cubic CoIrCuSi (space group F-43m, cubic) by r2SCAN → modulus of elasticity in shear 77.1 GPa, Young's modulus (Y) 208 GPa, Poisson's ratio 0.35, density 11.9 g/cm³, bulk modulus B 228 GPa, elastic anisotropy (universal index) 0.71
tetragonal TaV4B4 (space group I4/mmm, tetragonal) by r2SCAN → density 7.67 g/cm³, energy relative to competing phases 175 meV per atom, cohesive energy 6.39 eV atom⁻¹, Fermi-level density of states 0.30 per eV per atom
Al substituting for Si at the interface between Ti3SiC2(0001) and 4H-SiC(0001), sheet concentration of 3.05×10¹⁴ atoms/cm² by r2SCAN (remark: a lone dopant may differ; an idealized interface; this method failed its lab check on Si and Ge) → relative energy of the dopant on a bulk-like Si site in 4H-SiC, referenced to the main interface site 0.93 eV, energy of the impurity substituting for Si in the fifth atomic layer of 4H-SiC, relative to the main interface site 0.54 eV, ΔE for Si-site substitution in atomic layer 3 of 4H-SiC, relative to the main interface site 0.00 eV, E(Si site, 1st atomic layer of 4H-SiC) − E(main interface site) 0.22 eV, energy at the Si site in bulk Ti3SiC2 relative to the main interface site -0.12 eV
orthorhombic Ti3Nb2B6 (space group Cmmm, orthorhombic) by r2SCAN → ρ × λ (worst axis) 28.2 ×10⁻¹⁶ Ω m²
monoclinic Na2Er2O(BO3)2 (space group P21/c, monoclinic) by r2SCAN → electron effective mass 0.58 m_e
monoclinic Pb2(SeO4)F2 (space group C2/c, monoclinic), free carriers (electrons) by r²SCAN + spin-orbit coupling → thermoelectric power at 900 K and a carrier density of 1e+18 cm⁻³ -744 μV K⁻¹, thermoelectric power at 900 K and a carrier density of 1e+19 cm⁻³ -545 μV K⁻¹, thermoelectric power at 900 K and a carrier density of 1e+20 cm⁻³ -349 μV K⁻¹, thermoelectric power at 900 K and a carrier density of 1e+21 cm⁻³ -161 μV K⁻¹
orthorhombic MgFeTa4O12 (space group Cmmm, orthorhombic) by r2SCAN → density 8.01 g/cm³, energy relative to competing phases 3 meV per atom, cohesive energy 6.95 eV atom⁻¹
triclinic Ba5Mo2N7 (space group P-1, triclinic), (001) facet, top layer MoN, then BaN by r2SCAN → γ_surf 1.03 J/m²
amorphous C36Si29H26N9 at 1.934 g/cm³ by r2SCAN (remark: a learned potential made the glass) → dielectric constant κ (static) 6.787
trigonal InGaTeO6 (space group P-31c, trigonal), free carriers (electrons) by r²SCAN + spin-orbit coupling → thermoelectric power at 600 K and a carrier density of 1e+18 cm⁻³ -407 μV K⁻¹, thermoelectric power at 600 K and a carrier density of 1e+19 cm⁻³ -217 μV K⁻¹, thermoelectric power at 600 K and a carrier density of 1e+20 cm⁻³ -72 μV K⁻¹
triclinic La11CoNiSb10Te (space group P1, triclinic), double counting: fixed, bands: r2scan, kelvin: 600 by r²SCAN+DMFT at 600 K with no U on the anions and a fixed double counting, paramagnetic → paramagnetic DMFT band gap 0.0 eV, largest screened local moment along one axis from paramagnetic DMFT 1.19 μB, largest equal-time local moment ⟨m_z²⟩^(1/2) from dynamical mean-field theory (DMFT) 1.63 μB
Ba2YAlSe5 (space group P-1), interstitial H, in the growth that favours it most by r²SCAN+rVV10 with HSE06 band edges → E_form (E_F at midgap) 1.44 eV
triclinic C11H10Cu2I2N2S (space group P-1, triclinic), point defect V_Cu, 2i, frac. coords. 0.43 0.41 0.08, atomic μ fixed by the host's decomposition phases by r²SCAN+rVV10 with HSE06 band edges → E_form (E_F at midgap) 0.53 eV
alpha-quartz silica, free carriers (electrons) by PBEsol on HSE06 bands → carrier drift mobility (300 K) 130 cm²/Vs, weighted mobility μ_w at 300 K 46 cm²/Vs, diffusivity at 300 K 3.4 cm²/s, τ_m(300 K) 38 fs, acoustic-mode share of the electrical resistance to the nearest 5 per cent 5, transport effective mass at 300 K 0.50 m_e
trigonal Fe3Co4Ge2 (space group P-3m1, trigonal) by r²SCAN + spin-orbit coupling → magnetic polarization J (spin only) 1.62 T
Ta3ReRu (space group P4/mmm) by r2SCAN → partial DOS of Ta 5d states at E_F per eV and Ta atom 0.54, partial DOS of Re 5d states at E_F per eV and Re atom 0.22, partial DOS of Ru 4d states at E_F per eV and Ru atom 0.64
orthorhombic CaNi2O3(O2) (space group Pmmn, orthorhombic) by r²SCAN+U → bulk-to-shear modulus ratio 2.55, v_l 6.28 km/s, transverse sound velocity 3.19 km/s, Debye velocity 3.57 km/s, θ_D 454 K, minimum lattice thermal conductivity 1.3 W m⁻¹ K⁻¹
Ba2Pt3AgSi4 (space group P-4m2) by r2SCAN → unscreened Drude plasma frequency ħω_p 4.20 eV, smallest principal value of unscreened ħω_p 2.79 eV, lowest bulk plasmon energy 12.50 eV, plasmonic quality factor −ε_1/ε_2 at 633 nm 0.64, solar absorptivity of the opaque material 39 %, visible transmittance T_vis at a film thickness of 10 nm 39 %
Pb2O(CO3) (space group P212121), holes by HSE06 + spin-orbit coupling → maximum PF/τ at 300 K 6.3 ×10¹⁰ W/(m K² s), maximum PF/τ at 600 K 11 ×10¹⁰ W/(m K² s), maximum PF/τ at 900 K 13 ×10¹⁰ W/(m K² s)
monoclinic La6AgAu3 (space group P21/m, monoclinic) by r2SCAN → partial DOS of La 5d states at E_F per eV and La atom 0.96, partial DOS of La 4f states at E_F per eV and La atom 0.12, partial DOS of Ag 4d states at E_F per eV and Ag atom 0.057, partial DOS of Au 5d states at E_F per eV and Au atom 0.065
triclinic C15H9BrN2O (space group P-1, triclinic) by r²SCAN+rVV10 → density-of-states mass of conduction electrons 6.3 m_e, effective density of states in the conduction band at 300 K 3.9e+20 per cm³, ΔE to next CB 0.09 eV, hole eff. mass 6.6 m_e, valence band DOS mass 9.0 m_e, effective DOS N_v (T = 300 K) 6.8e+20 per cm³
Pr2(HPO3)3·H2O (space group P21/c), Mg on Pr's site, site 4e at 0.32 0.08 0.27 by r²SCAN with HSE06 band edges (remark: further charges may be stable) → number of unpaired spins in the 0 charge state (4f electrons not counted) 1, number of unpaired spins in the -1 charge state (4f electrons not counted) 0.00
cubic Y2MgSe4 (space group Fd-3m, cubic), point defect Se_i, at the chemical potential limit most favorable to the defect by r²SCAN+rVV10 with HSE06 band edges → E_form (E_F at midgap) 1.31 eV
NbRhSn half-Heusler by r2SCAN → distance to the convex hull 0.0 meV per atom, cohesive energy 5.62 eV atom⁻¹, density 8.91 g/cm³, formation energy E_f calculated with spin–orbit coupling (SOC) -0.578 eV atom⁻¹; vs experiment: density = 9.06 g/cm³ (AgAsMg type, powder, X-ray density)